Simulation summary

At the r2SCAN+rVV10 level, La4AsS3 [I4/mmm] shows an energy above the hull (EAH) of 3 meV atom⁻¹, an energy of cohesion of 5.97 eV/atom, a Fermi-level density of states of 0.49 per eV per atom, a Sommerfeld parameter γ from the bare DOS at E_F of 9.12 mJ/(mol K²) and a crystal density of 5.74 g/cm3.
According to r2SCAN+rVV10, UB2O6 [C2/c] has a vibrational entropy at 50 K of 15.3 J/(mol K), a vibrational entropy at 100 K of 46.8 J/(mol K), a vibrational entropy at 200 K of 108.0 J/(mol K), a vibrational entropy at 298 K of 157.5 J/(mol K), a vibrational entropy at 600 K of 271.8 J/(mol K) and a vibrational entropy at 1000 K of 372.6 J/(mol K).
According to r²SCAN, Ti3Ga2 [P4/mbm] has an energy above the hull (EAH) of 40 meV atom⁻¹, an energy of cohesion of 4.42 eV/atom, a Fermi-level density of states of 0.62 per eV per atom, a Sommerfeld parameter γ from the bare DOS at E_F of 7.25 mJ/(mol K²) and a crystal density of 5.71 g/cm3.
At the PBEsol+DMFT level, the (100) surface of TiNb2As [I-4] (10.2 Å film) shows a γ of 10.968 mJ/(mol K²).
According to r2SCAN+rVV10, Pb3SbBr3 [P21/m] has a heat capacity C_v at 50 K of 119.0 J/(mol K), a heat capacity C_v at 100 K of 156.8 J/(mol K), a heat capacity C_v at 200 K of 169.4 J/(mol K), a heat capacity C_v at 298 K of 172.2 J/(mol K), a heat capacity C_v at 600 K of 174.3 J/(mol K) and a heat capacity C_v at 1000 K of 174.3 J/(mol K).
According to r²SCAN, HfZrZn2Ga2 [P-3m1] has an energy above the hull (EAH) of 13 meV atom⁻¹, an energy of cohesion of 3.95 eV/atom, a Fermi-level density of states of 0.33 per eV per atom, a Sommerfeld parameter γ from the bare DOS at E_F of 4.74 mJ/(mol K²), a crystal density of 8.89 g/cm3 and a formation energy with SOC of -0.499 eV/atom.
At the PBEsol+DMFT at 600 K with a fixed double counting level, MnFe3Si4 [R3] shows a magnetic-ion contribution to the states at the poorer edge of the DMFT gap (0 if there is no gap or a wide band sets it) of 0.00 % and an electronic heat capacity coefficient by DMFT of 32.16 mJ/(mol K²).
At the PBEsol level, ZrRu2Si [Fm-3m] shows a softest optical mode frequency at q = 0 (negative if unstable) of 219.2 cm⁻¹, a mean linear expansion coefficient α at room temperature of 6.948 ×10⁻⁶ K⁻¹, a thermodynamic Grüneisen parameter γ_th at room temperature of 1.932, a heat capacity at room temperature under constant pressure of 92.08 J/(mol K) and a third-law entropy at 298.15 K of 106.92 J/(mol K).
At the r2SCAN+rVV10 level, BiScSe3 [R3m] shows a vibrational entropy at 50 K of 29.0 J/(mol K), a vibrational entropy at 100 K of 78.0 J/(mol K), a vibrational entropy at 200 K of 150.5 J/(mol K), a vibrational entropy at 298 K of 197.0 J/(mol K), a vibrational entropy at 600 K of 282.5 J/(mol K) and a vibrational entropy at 1000 K of 346.0 J/(mol K).
At the PBEsol+DMFT level, NbAg2 [P6/mmm] shows a γ of 2.394 mJ/(mol K²).
According to PBEsol+DMFT, Ti3In2 [R-3m] has a γ of 22.215 mJ/(mol K²).
At the r²SCAN level, bcc Fe shows a heat capacity C_v at 50 K of 3.5 J/(mol K), a heat capacity C_v at 100 K of 12.3 J/(mol K), a heat capacity C_v at 200 K of 20.4 J/(mol K), a heat capacity C_v at 298 K of 22.7 J/(mol K), a heat capacity C_v at 600 K of 24.4 J/(mol K) and a heat capacity C_v at 1000 K of 24.7 J/(mol K). In experiments on it, the heat capacity is 25 J/(mol K) (bcc, 293 K).
According to PBEsol+DMFT, Sc2TiInN [P4/mmm] has a γ of 11.445 mJ/(mol K²).
According to a learned potential, quasi-harmonic to first order, at constant pressure, without any electrons' part, on a structure that the potential relaxed and DFT didn't, Be2TeSe [I-42d] has a MLIP-predicted specific heat at constant pressure at room temperature of 80.8 J/(mol K).
At the PBEsol+DMFT level, PtNi4 [I4/m] (-4.5% axial strain in the [110] direction) shows a γ of 70.20 mJ/(mol K²).
According to PBEsol+DMFT, a (110) film of V2Ga (about 11 Å thick, with Ge for the outermost Ga) has a γ of 16.554 mJ/(mol K²).
According to r2SCAN+rVV10, (Al2O3)0.625(P2O5)0.375 glass (remark: a learned potential made the glass) has a lattice vibrational entropy at room temperature of 1.68 k_B per atom and a zero-point vibrational energy (ZPVE) of 100 meV atom⁻¹.
At the r²SCAN level, FeSi [C2/m] shows an energy above the hull (EAH) of 89 meV atom⁻¹, an energy of cohesion of 4.85 eV/atom, a Fermi-level density of states of 0.33 per eV per atom, a Sommerfeld parameter γ from the bare DOS at E_F of 1.58 mJ/(mol K²) and a crystal density of 6.31 g/cm3. When FeSi (cubic, P213) is measured, the Sommerfeld coefficient is 5.1 mJ/(mol K²) (linear term below 0.1 K, from defect-induced carriers) and the density is 6.1 g/cm³ (298 K).
According to r2SCAN+rVV10, amorphous Hf61Si24Zr15 oxynitride with 23% N (remark: a learned potential made the glass) has a lattice vibrational entropy at room temperature of 2.24 k_B per atom and a zero-point vibrational energy (ZPVE) of 76.9 meV atom⁻¹.
According to r²SCAN, Cu10Sn3 alloyed with Pb at 3 of 6 Sn positions (remark: it fails the test of stability) has a relative volume of formation of -7.90 %, a heat of formation (ΔH_form) of 0.1002 eV/atom and an energy relative to competing phases of 0.11 eV/atom.
According to PBEsol+DMFT, Mo2Si [I4/mcm] has a γ of 5.931 mJ/(mol K²).
At the r2SCAN+U level, CuCm2O4 [I4/mmm] shows an energy above the hull (EAH) of 0.0 meV atom⁻¹, a Fermi-level density of states of 0.14 per eV per atom, a Sommerfeld parameter γ from the bare DOS at E_F of 0.41 ×10⁻⁴ k_B/K per atom, a crystal density of 11.04 g/cm3, a total magnetization of 0.00 μB per formula unit and a formation energy with SOC of -2.783 eV/atom.
At the PBEsol+DMFT level, orthorhombic RhSi shows a γ of 1.614 mJ/(mol K²).
According to PBEsol+DMFT, VTa [P4/nmm] has a γ of 9.636 mJ/(mol K²).